crystal & symmetry & functional & electron effective mass m* [m0] \\
\hline
hexagonal Rb2K3CuAs2 & P63/mmc & r²SCAN+rVV10 & 0.26 \\